First-principles data

When BaCaMg [I4mm] is calculated with PBEsol+SOC, the DOS within ~0.2 eV of E$_{F}$ is 1.082 states/eV per atom and the mean Fermi speed is 3.194 10⁵ m/s. We ran rVV10 on Ti$_{6}$ZnGa [Pm-3] and found that its DOS within ~0.2 eV of E$_{F}$ is 0.870 states/eV per atom. When Pt$_{3}$CuAl$_{4}$ [Pmmm] is calculated with HSE06 hybrid DFT, the DOS within ~0.2 eV of E$_{F}$ is 0.207 states/eV per atom. When W$_{2}$NbRu$_{2}$Cu [P4mm] is calculated with WC, the DOS within ~0.2 eV of E$_{F}$ is 0.972 states/eV per atom.